Calculated properties

Compound  Symmetry  Functional  Remark  Direction-averaged hole mass mh (harmonic mean) [m_0]
monoclinic CaK2O4Sn  P2/m  DFT (r2SCAN)  doubtful  1.377